Compound & Symmetry & Method & Remark & Result \\
\hline
KCa$_4$(BO$_3$)$_3$ & Ama2 & r2SCAN & signs depend on the cell's orientation & electronic contribution to the electro-optic coefficient r42 0.27 pm/V; electronic contribution to the electro-optic coefficient r51 -0.12 pm/V; electronic contribution to the electro-optic coefficient r13 -0.12 pm/V; electronic contribution to the electro-optic coefficient r23 0.28 pm/V; electronic contribution to the electro-optic coefficient r33 -0.12 pm/V \\
SrAu$_2$SnSe$_4$ & I222 & r2SCAN and r2SCAN+rVV10 & signs depend on the cell's orientation & electronic contribution to the electro-optic coefficient r41 1.81 pm/V; electronic contribution to the electro-optic coefficient r52 1.25 pm/V; electronic contribution to the electro-optic coefficient r63 1.57 pm/V \\
ZnInAlS$_4$ & I$\bar{4}$ & r2SCAN & signs depend on the cell's orientation & electronic contribution to the electro-optic coefficient r41 -1.88 pm/V; electronic contribution to the electro-optic coefficient r63 -1.86 pm/V; electronic contribution to the electro-optic coefficient r51 -0.50 pm/V; electronic contribution to the electro-optic coefficient r13 -0.50 pm/V \\
macedonite (PbTiO$_3$) & - & r2SCAN & signs depend on the cell's orientation & electronic contribution to the electro-optic coefficient r51 2.21 pm/V; electronic contribution to the electro-optic coefficient r13 2.09 pm/V; electronic contribution to the electro-optic coefficient r33 -0.30 pm/V \\
CaLa$_2$B$_{10}$O$_{19}$ & C2 & r2SCAN & signs depend on the cell's orientation & electronic contribution to the electro-optic coefficient r12 -0.56 pm/V; electronic contribution to the electro-optic coefficient r61 -0.58 pm/V; electronic contribution to the electro-optic coefficient r43 0.17 pm/V; electronic contribution to the electro-optic coefficient r22 0.40 pm/V; electronic contribution to the electro-optic coefficient r52 0.03 pm/V; electronic contribution to the electro-optic coefficient r32 0.16 pm/V \\
YScIn$_2$O$_6$ & R3 & r2SCAN & signs depend on the cell's orientation & electronic contribution to the electro-optic coefficient r33 0.14 pm/V; electronic contribution to the electro-optic coefficient r11 -0.18 pm/V; electronic contribution to the electro-optic coefficient r22 0.21 pm/V; electronic contribution to the electro-optic coefficient r51 -0.19 pm/V; electronic contribution to the electro-optic coefficient r41 0.00 pm/V; electronic contribution to the electro-optic coefficient r13 -0.18 pm/V \\
hexagonal Ga$_2$S$_3$ & - & r2SCAN & signs depend on the cell's orientation & electronic contribution to the electro-optic coefficient r33 2.51 pm/V; electronic contribution to the electro-optic coefficient r13 -0.92 pm/V; electronic contribution to the electro-optic coefficient r51 -0.90 pm/V; electronic contribution to the electro-optic coefficient r41 0.00 pm/V \\
MgCd2S3 & Cmc21 & r2SCAN & signs depend on the cell's orientation & electronic contribution to the electro-optic coefficient r33 -1.44 pm/V; electronic contribution to the electro-optic coefficient r23 0.78 pm/V; electronic contribution to the electro-optic coefficient r42 0.77 pm/V; electronic contribution to the electro-optic coefficient r51 0.70 pm/V; electronic contribution to the electro-optic coefficient r13 0.71 pm/V \\